DFT (r2SCAN) run on magnesium tantalate (Pmn21, No. 31) finished: root-mean-square displacement of Mg along one axis at 0 K = 0.053 Å, root-mean-square displacement of Ta along one axis at 0 K = 0.027 Å, root-mean-square displacement of O along one axis at 0 K = 0.054 Å
r2SCAN+U run on groatite (NaCaMn2(HPO4)2(PO4)) finished: root-mean-square displacement of Na along one axis at 0 K = 0.074 Å, root-mean-square displacement of Ca along one axis at 0 K = 0.050 Å, root-mean-square displacement of Mn along one axis at 0 K = 0.044 Å, root-mean-square displacement of H along one axis at 0 K = 0.123 Å, root-mean-square displacement of P along one axis at 0 K = 0.041 Å, root-mean-square displacement of O along one axis at 0 K = 0.060 Å
r2SCAN+rVV10 run on Tm(OH)2Cl (Pnma, No. 62) finished: root-mean-square displacement of Tm along one axis at 0 K = 0.032 Å, root-mean-square displacement of O along one axis at 0 K = 0.056 Å, root-mean-square displacement of H along one axis at 0 K = 0.137 Å, root-mean-square displacement of Cl along one axis at 0 K = 0.055 Å
DFT (r2SCAN) run on RbGaCr2O8 (C2/m, No. 12) finished: root-mean-square displacement of Rb along one axis at 0 K = 0.055 Å, root-mean-square displacement of Ga along one axis at 0 K = 0.041 Å, root-mean-square displacement of Cr along one axis at 0 K = 0.041 Å, root-mean-square displacement of O along one axis at 0 K = 0.065 Å
DFT (r2SCAN) run on NdBi2O4Br (P4/mmm, No. 123) finished: root-mean-square displacement of Nd along one axis at 0 K = 0.032 Å, root-mean-square displacement of Bi along one axis at 0 K = 0.030 Å, root-mean-square displacement of O along one axis at 0 K = 0.056 Å, root-mean-square displacement of Br along one axis at 0 K = 0.053 Å
r2SCAN+rVV10 run on BaI2 (P-62m) finished: root-mean-square displacement of Ba along one axis at 0 K = 0.046 Å, root-mean-square displacement of I along one axis at 0 K = 0.048 Å
r2SCAN+U run on NaCrGe2O6 (C2/c, No. 15) finished: root-mean-square displacement of Na along one axis at 0 K = 0.065 Å, root-mean-square displacement of Cr along one axis at 0 K = 0.036 Å, root-mean-square displacement of Ge along one axis at 0 K = 0.035 Å, root-mean-square displacement of O along one axis at 0 K = 0.056 Å
DFT (r2SCAN) run on Sr2BN2F (Pnma, No. 62) finished: root-mean-square displacement of Sr along one axis at 0 K = 0.042 Å, root-mean-square displacement of B along one axis at 0 K = 0.059 Å, root-mean-square displacement of N along one axis at 0 K = 0.066 Å, root-mean-square displacement of F along one axis at 0 K = 0.064 Å